According to r²SCAN+rVV10, a sheet of Mo2SeTe3 in P2/m (4 layers) has an average nearest-neighbor distance of 2.626 angstrom, a z_max − z_min of the atomic positions of 24.84 angstrom and an average interlayer spacing of 7.042 angstrom.
According to HSE06, InAl3As3P in Amm2 ([100]–[001] shear strain: +1.5%) has an average nearest-neighbor distance of 2.455 angstrom, a shortest In nearest-neighbour distance of 2.561 angstrom and a distance from In to its farthest first-shell neighbor of 2.582 angstrom.
According to r²SCAN, the (11-20) surface of InGaF6 in R-3 (7.8 Å film) has an average nearest-neighbor distance of 1.874 angstrom, a geometric slab thickness excluding atomic radii of 7.831 angstrom and a shortest interatomic distance of 1.734 angstrom.
At the HSE06 level, RbMgZnBO3Br2 in R3 (at the lattice parameters of KMgZnBO3Br2) shows an average nearest-neighbor distance of 1.956 angstrom and an average nearest-neighbor distance at the 6-coordinate Rb site of 3.347 angstrom.
According to r²SCAN, Sr3Ag2Zn2Sb4 in P-3m1 ([1-100]–[0001] shear strain: +6.75%) has an average nearest-neighbor distance of 2.914 angstrom, a shortest Sr nearest-neighbour distance of 3.360 angstrom and a distance from Sr to its farthest first-shell neighbor of 3.877 angstrom.
According to r²SCAN, the (11-20) surface plane of LaTiNi2Ge2 in P-3m1 (6.1 Å slab) has an average nearest-neighbor distance of 2.497 angstrom, a geometric slab thickness excluding atomic radii of 4.243 angstrom and a shortest interatomic distance of 2.366 angstrom.
According to r²SCAN, the (110) surface of CoPtNi2Al4 in P4mm (10.2 Å film) has an average nearest-neighbor distance of 2.457 angstrom, a geometric slab thickness excluding atomic radii of 8.477 angstrom and a shortest interatomic distance of 2.377 angstrom.
At the HSE06 level, ZrSiC2 in P6_3mc (under biaxial strain of -2.25% in the (0001) plane, other dimensions fixed) shows an average nearest-neighbor distance of 1.947 angstrom, a shortest C nearest-neighbour distance of 1.878 angstrom and a distance from C to its farthest first-shell neighbor of 2.086 angstrom.
According to r²SCAN, BaAgAl6 in P4/mmm (at the lattice parameters of BaAgZn6) has an average nearest-neighbor distance of 2.716 angstrom and an average nearest-neighbor distance at the 5-coordinate Al site of 2.648 angstrom.
According to r²SCAN, La2TiGeO7 in Cmc2_1 ([001]–[100] shear strain: +1.5%) has an average nearest-neighbor distance of 1.974 angstrom, a shortest Ge nearest-neighbour distance of 1.799 angstrom and a distance from Ge to its farthest first-shell neighbor of 2.071 angstrom.
According to r²SCAN, the (11-20) surface plane of MgScAu2Si2 in P-6m2 (6.3 Å slab) has an average nearest-neighbor distance of 2.556 angstrom, a geometric slab thickness excluding atomic radii of 4.325 angstrom and a shortest interatomic distance of 2.453 angstrom.
At the HSE06 level, the (001) surface plane of trirutile-type MgBi2O6 (19.6 Å slab) shows an average nearest-neighbor distance of 2.053 angstrom, a geometric slab thickness excluding atomic radii of 18.25 angstrom and a shortest interatomic distance of 1.946 angstrom.
At the HSE06 level, the (11-20) surface of SrPb2Te3 in P-3m1 (11.5 Å film) shows an average nearest-neighbor distance of 3.159 angstrom, a geometric slab thickness excluding atomic radii of 9.364 angstrom and a shortest interatomic distance of 3.065 angstrom.
At the r²SCAN level, Ba3Ge4 in Cmmm (under biaxial strain of -1.5% in the (001) plane, other dimensions fixed) shows an average nearest-neighbor distance of 2.903 angstrom, a shortest Ba nearest-neighbour distance of 3.260 angstrom and a distance from Ba to its farthest first-shell neighbor of 3.881 angstrom.
According to HSE06, KBa2O6Br in R-3 (at the lattice parameters of KBa2O6I) has an average nearest-neighbor distance of 2.076 angstrom and an average nearest-neighbor distance at the 6-coordinate Br site of 1.796 angstrom.
At the PBEsol level, a (0001) film of TaCo2Ni (thickness: approx. 12 Å, indexing: ordered cell, substitution: Ir for outermost Co) shows an average nearest-neighbor distance of 2.500 angstrom, a z_max − z_min of the atomic positions of 10.53 angstrom and a distance from a substituent to the closest unsubstituted atom of the slab of 2.556 angstrom.
According to HSE06, the (010) surface of KLiBr2 in Cmcm (21.7 Å film) has an average nearest-neighbor distance of 2.712 angstrom, a geometric slab thickness excluding atomic radii of 20.49 angstrom and a shortest interatomic distance of 2.440 angstrom.
According to r²SCAN, a sheet of TaS2 (+1.2% uniaxial strain in its plane, at right angles to a shortest lattice vector) has an average nearest-neighbor distance of 2.473 angstrom, a z_max − z_min of the atomic positions of 3.092 angstrom, a shortest Ta nearest-neighbour distance of 2.473 angstrom, a distance from Ta to its farthest first-shell neighbor of 2.485 angstrom and an in-plane lateral strain of -0.390 %.
At the r²SCAN level, the (10-10) surface plane of NbCu2 in P6_3/mmc (4.2 Å slab) shows an average nearest-neighbor distance of 2.417 angstrom, a geometric slab thickness excluding atomic radii of 2.696 angstrom and a shortest interatomic distance of 2.403 angstrom.
According to r²SCAN, the (100) surface of Ce2Pd2Pb in P4/mbm (7.8 Å film) has an average nearest-neighbor distance of 2.876 angstrom, a geometric slab thickness excluding atomic radii of 6.173 angstrom and a shortest interatomic distance of 2.791 angstrom.
According to r²SCAN, the (100) surface plane of Ti2RuSi2 in P4/mbm (6.1 Å slab) has an average nearest-neighbor distance of 2.461 angstrom, a geometric slab thickness excluding atomic radii of 5.069 angstrom and a shortest interatomic distance of 2.355 angstrom.
According to r²SCAN, Hg2Zn3Se2Te3 in R3m (on the lattice of Cd2Zn3Se2Te3) has an average nearest-neighbor distance of 2.588 angstrom and an average nearest-neighbor distance at the 4-coordinate Hg site of 2.745 angstrom.
According to r²SCAN, TaGaP in P4/nmm (at the lattice parameters of TaSiP) has an average nearest-neighbor distance of 2.518 angstrom and an average nearest-neighbor distance at the 8-coordinate Ga site of 2.584 angstrom.
According to PBEsol, Ti2CoN2 in I4/mmm (at the lattice parameters of Hf2CoN2) has an average nearest-neighbor distance of 1.957 angstrom and an average nearest-neighbor distance at the 5-coordinate Ti site of 2.179 angstrom.